Calculated properties

formula, space group, case, theory, result
Al5Ge, Cmmm, (111) surface, DFT-r2SCAN, work function 4.09 eV
Ba3Lu4O9, "R3, rhombohedral", -, DFT-r2SCAN, highest phonon frequency 685 cm-1; mean phonon frequency 257 cm-1; Debye temperature of the mean phonon frequency 492 K; widest phonon gap 0 cm-1; zero point energy 47.7 meV/atom; isochoric specific heat at 298 K 0.271 J/(g K)
Ba3SrPa2O9, "C2, monoclinic", -, DFT-r2SCAN, elastic constant (C11) 145 GPa; elastic constant (C12) 71.4 GPa; elastic constant (C13) 75.6 GPa; elastic constant (C22) 181 GPa; elastic constant (C23) 73.3 GPa; elastic constant (C33) 159 GPa
Y4AuTe3, "Cmmm, orthorhombic", "(2 0 1) face, outermost layer Y, subsurface Y2AuTe3", r²SCAN+rVV10, outer atoms move out from slab middle (Y) -0.32 Å